DFT results

a-GeSbTeS (atomic ratio Ge:Sb:Te:S = 14:52:9:25)
functional: r2SCAN with HSE06's shift
remark: a learned potential made the glass; this method failed a lab check: Tauc gap, between like materials
theoretical optical gap E_opt from Tauc extrapolation: 0.412 eV

tetragonal Na2ZnSnTe4 (I-4)
functional: DFT (PBEsol)
elastic stiffness c13: 18.98 GPa
elastic stiffness c33: 16.00 GPa
elastic stiffness c44: 9.33 GPa
Poisson's ratio ν_H in the Hill approximation: 0.390
isotropic aggregate V_P: 2.402 km s⁻¹
shear sound speed (polycrystalline): 1.020 km s⁻¹

trigonal InGaTe2 (P3m1), ultrathin sheet, number of layers: 2
functional: HSE06+D3
remark: doubtful
surface electron affinity (EA): 3.78 eV

MgRh4Zn2Ge (P4/mmm)
functional: r2SCAN meta-GGA
plasma frequency: 5.7 eV
v_F,rms: 0.77 ×10⁶ m/s
N(E_F) for both spins: 0.28 per eV per atom
λ: 0.12
transport e-ph coupling strength (λ_tr): 0.13
phonon energy at 50% of the integrated transport EPC strength λ_tr: 17 meV

monoclinic Ta3MoS8 (Cm)
functional: r2SCAN+rVV10
theoretical band-gap energy: 0.00 eV

trigonal Ra3MgTa2O9 (P-3m1)
functional: r2SCAN meta-GGA
distance between the nearest tantalum and oxygen atoms: 1.93 angstrom
distance between the nearest magnesium and oxygen atoms: 2.18 angstrom
distance between the nearest radium and oxygen atoms: 2.92 angstrom

tetragonal lithium strontium orthosilicate (I-42m)
functional: r2SCAN+SOC
valence-band spin-splitting energy: 0.00 meV
spin-splitting energy ΔE (CB): 0.00 meV

Mn2Se3S (Pm)
functional: r2SCAN+SOC
μ_orb of S (spins ∥ b): 0.002 Bohr magnetons

hexagonal Sc3Pt2AuIn3 (P-62m)
functional: r2SCAN meta-GGA
theoretical E_g (with SOC): 0.00 eV

cubic Ba2UCrO6 (Fm-3m)
functional: M06-SX
remark: doubtful
magnetic moment: 0.20 μB per atom

rhombohedral ZnAlSbTe (R3m), temperature: 600, carriers: electrons, doping: 19
functional: r2SCAN's bands with HSE06+D3's correction to the gap (with spin-orbit coupling)
theoretical E_g (with SOC): 1.94 eV

orthorhombic SrCaRh2In4 (Amm2)
functional: r2SCAN meta-GGA
CIE 1976 lightness: 75
CIELAB a*: 3
CIELAB b* (+ yellow, − blue): 3
CIELAB chroma: 4

PtInSi (P4/nmm)
functional: r2SCAN meta-GGA
Si 3p PDOS per atom integrated over occupied states: 2.6
Si 3p-band center vs. E_F (occupied states): -4.44 eV

Y3ScC2Se2 (P3m1)
functional: DFT (PBEsol)
K_0: 109 GPa

monoclinic magnesium nickel hydride, electron carriers
functional: HSE06+SOC
thermopower at 600 K for a doping level of 1e+18 cm⁻³: -644 μV K⁻¹
thermopower at 600 K for a doping level of 1e+19 cm⁻³: -446 μV K⁻¹
thermopower at 600 K for a doping level of 1e+20 cm⁻³: -252 μV K⁻¹
thermopower at 600 K for a doping level of 1e+21 cm⁻³: -98 μV K⁻¹

monoclinic Y3Ga4Ge2 (C2/m)
functional: r2SCAN meta-GGA
CIE 1976 lightness: 77
CIELAB a*: 0.00
CIELAB b* (+ yellow, − blue): 4
CIELAB chroma: 4

tetragonal MnNi5Sb (P4/mmm)
functional: r2SCAN meta-GGA
orbital-resolved DOS at E_F for Mn 3d (eV⁻¹ per Mn atom): 0.23
orbital-resolved DOS at E_F for Ni 3d (eV⁻¹ per Ni atom): 0.68
orbital-resolved DOS at E_F for Sb 5s (eV⁻¹ per Sb atom): 0.039
orbital-resolved DOS at E_F for Sb 5p (eV⁻¹ per Sb atom): 0.31

orthorhombic CaYO(BO3) (Pnma)
functional: Boltzmann equation in r2SCAN
wave-like tunneling fraction of the lattice thermal conductivity at room temperature from the Boltzmann transport equation with r2SCAN: 8.01 %
lattice thermal conductivity anisotropy ratio κ_max/κ_min at room temperature (BTE, r2SCAN): 1.92
smallest principal value of the lattice thermal conductivity tensor at room temperature from the Boltzmann transport equation with r²SCAN: 3.86 W/m·K
mean ratio of phonon line width to phonon frequency at room temperature (DFT-BTE, r2SCAN): 1.59 %
direction-averaged lattice contribution to the thermal conductivity at room temperature from Boltzmann transport theory at the r2SCAN level: 5.17 W/m·K

Fm-3m BaO(100) on Pnma SrHfO3(010)
functional: r2SCAN+rVV10
W_sep: 2.89 J/m^2
shortest distance across the interface: 2.11 angstrom
interface dipole: -1.97 eV

LaMo6Se8 (R-3)
functional: r2SCAN meta-GGA
on-site magnetic moment m_Mo: 0.06 Bohr magnetons

monoclinic K2Ag3Br8 (C2/m)
functional: r2SCAN+rVV10
ΔE_f: -0.78 eV/atom

triclinic PbFe2(SeO3)4 (P1)
functional: r2SCAN+U
Pb-site V_zz: 13.0 ×10²¹ V/m²
asymmetry parameter of the electric field gradient at Pb: 0.32

rhombohedral Ba3ScRhO6 (R-3c)
functional: r2SCAN meta-GGA
electron Fröhlich parameter α_e: 3.88
E_b (electron polaron): 204 meV
mean longitudinal optical phonon energy: 50 meV

CsRuAgH6 (Cm)
functional: r2SCAN meta-GGA
electron effective mass along b: 0.16 m₀
electron effective mass at 3° from the a axis: 11 m₀
m_e* (3° from c*): 48 m₀

tetragonal VRhPt2 (P4/mmm)
functional: r2SCAN meta-GGA
ε_2 at 3 eV excluding the intraband (Drude) term: 22
ε_2 at 5 eV excluding the intraband (Drude) term: 5.8

orthorhombic BH3Se (Pmc2_1)
functional: r2SCAN meta-GGA
r2SCAN band gap before spin-orbit correction: 4.74 eV

trigonal Ca2MnF6 (P-3m1), (01-11) surface
functional: r2SCAN+U
surface energy: 0.46 J/m^2

triclinic CuC2O2N2H10Cl2 (P-1)
functional: r2SCAN+rVV10
N a-axis RMS displacement at 298 K: 0.141 angstrom
u_rms(N) along b at 298 K: 0.136 angstrom
root mean square atomic displacement (N, ∥ c, 298 K): 0.132 angstrom
H a-axis RMS displacement at 298 K: 0.241 angstrom
u_rms(H) along b at 298 K: 0.234 angstrom
root mean square atomic displacement (H, ∥ c, 298 K): 0.195 angstrom

triclinic (H3O)(HF)3F (P-1)
functional: r2SCAN+rVV10
hole effective mass along a direction 6° from [1−11]: 4.4 m₀
hole effective mass along a direction 12° from [111]: 15 m₀
hole effective mass along a direction 25° from [10−1]: 39 m₀

hexagonal cesium tetrafluoroaluminate (P-62m), T/K = 300
functional: r2SCAN meta-GGA
lattice heat conductivity: 1.8 W/m·K
lattice contribution to thermal conductivity in the isotopically pure limit: 1.8 W/m·K
lattice contribution to the thermal conductivity with 100 nm grains: 1.7 W/m·K
lattice thermal diffusivity: 0.85 mm²/s
isochoric volumetric heat capacity: 2.11 MJ/(m³ K)
heat-capacity-weighted phonon–phonon linewidth in per cent of frequency: 4.3

monoclinic La8Co2N (C2/m)
functional: r2SCAN meta-GGA
product of resistivity and electron mean free path along the least favourable axis: 39.1 ×10⁻¹⁶ Ω m²
current spin polarization: 11 %

orthorhombic NaAgMoO4 (Pnma)
functional: r2SCAN meta-GGA
maximum polar-mode LO frequency ω_LO: 904 cm⁻¹